Simulation summary

DFT-r2SCAN run on La2CuGe3 [Pmm2] finished: energy above hull = 35 meV/atom, cohesive energy = 4.69 eV/atom, states at Fermi level = 0.46 per eV per atom, unenhanced Sommerfeld coefficient = 6.42 mJ/(mol K²), density = 6.82 g/cm³
r2SCAN+rVV10, harmonic, at constant volume run on CsMgI3 (cesium magnesium iodide) [P63/mmc] finished: harmonic heat capacity at 298 K by r2SCAN = 122.0 J/(mol K)
DFT-r2SCAN run on a-Ni0.61Au0.22B0.17 (remark: a learned potential made the glass; the alloy has partly unmixed) finished: states at Fermi level = 0.68 per eV per atom, bare Sommerfeld coefficient = 1.9 ×10⁻⁴ k_B/K per atom
DFT-r2SCAN run on Ba4Sr5Ca2 [C2/m] finished: energy above hull = 58 meV/atom, cohesive energy = 1.89 eV/atom, states at Fermi level = 0.72 per eV per atom, unenhanced Sommerfeld coefficient = 18.8 mJ/(mol K²), density = 2.79 g/cm³
DFT-r2SCAN run on RhIr4 [I4/m] finished: energy above hull = 2 meV/atom, cohesive energy = 6.80 eV/atom, states at Fermi level = 0.99 per eV per atom, unenhanced Sommerfeld coefficient = 11.65 mJ/(mol K²), density = 20.54 g/cm³, formation energy with spin-orbit coupling = -0.027 eV/atom
r2SCAN+rVV10 run on Ba3OTe2 [Pnma] finished: isochoric heat capacity (50 K) = 79.8 J/(mol K), isochoric heat capacity (100 K) = 117.0 J/(mol K), isochoric heat capacity (200 K) = 138.6 J/(mol K), isochoric heat capacity (298 K) = 144.0 J/(mol K), isochoric heat capacity (600 K) = 148.2 J/(mol K), isochoric heat capacity (1000 K) = 149.4 J/(mol K)
DFT-r2SCAN run on La6Zn5Sb [Cmmm] finished: energy above hull = 53 meV/atom, cohesive energy = 3.27 eV/atom, states at Fermi level = 0.84 per eV per atom, unenhanced Sommerfeld coefficient = 23.8 mJ/(mol K²), density = 6.48 g/cm³, formation energy with spin-orbit coupling = -0.483 eV/atom
PBEsol+DMFT run on V4Pt5Au [P4/mmm], (110) face, 3.8 Å thick film finished: electronic heat capacity coefficient γ = 49.26 mJ/(mol K²)
r2SCAN+U run on CoTiTeO6 [P-31c] finished: vibrational entropy (50 K) = 8.1 J/(mol K), vibrational entropy (100 K) = 33.3 J/(mol K), vibrational entropy (200 K) = 95.4 J/(mol K), vibrational entropy (298 K) = 153.0 J/(mol K), vibrational entropy (600 K) = 284.4 J/(mol K), vibrational entropy (1000 K) = 392.4 J/(mol K)
DFT-r2SCAN run on TaV5Ir2 [P-4m2] finished: energy above hull = 31 meV/atom, cohesive energy = 6.22 eV/atom, states at Fermi level = 0.47 per eV per atom, unenhanced Sommerfeld coefficient = 8.88 mJ/(mol K²), density = 12.08 g/cm³, formation energy with spin-orbit coupling = -0.541 eV/atom
DFT-r2SCAN run on wolframite-type gallium niobate (GaNbO4) finished: lowest optical phonon at the zone centre (negative if imaginary) = 134.8 cm⁻¹, mean linear thermal expansion coefficient at 300 K = 5.088 10⁻⁶/K, mean Grüneisen parameter at 300 K = 1.127, heat capacity at constant pressure at 300 K = 111.18 J/(mol K), entropy at 298.15 K = 99.12 J/(mol K)
DFT-r2SCAN run on SrAgIn11 [C2/m] finished: energy above hull = 63 meV/atom, cohesive energy = 2.50 eV/atom, states at Fermi level = 0.37 per eV per atom, unenhanced Sommerfeld coefficient = 11.3 mJ/(mol K²), density = 6.94 g/cm³
DFT-r2SCAN run on Ba2Rh3AuSn4 [P-4m2] finished: energy above hull = 62 meV/atom, cohesive energy = 4.30 eV/atom, states at Fermi level = 0.62 per eV per atom, unenhanced Sommerfeld coefficient = 14.7 mJ/(mol K²), density = 8.66 g/cm³, formation energy with spin-orbit coupling = -0.610 eV/atom
r2SCAN+U, quasi-harmonic to first order, at constant pressure, with the electrons' part, if any run on La5Mo4O16 [P1] finished: heat capacity at constant pressure at 300 K by r2SCAN+U = 503 J/(mol K)
DFT-r2SCAN run on Sc2SiSe [P4/mmm] finished: energy above hull = 70 meV/atom, cohesive energy = 5.12 eV/atom, states at Fermi level = 0.22 per eV per atom, unenhanced Sommerfeld coefficient = 2.08 mJ/(mol K²), density = 4.01 g/cm³
r2SCAN+rVV10, harmonic, at constant volume run on ordered ZnTe0.2Se0.8 [I-4m2] finished: harmonic heat capacity at 298 K by r2SCAN = 47.4 J/(mol K)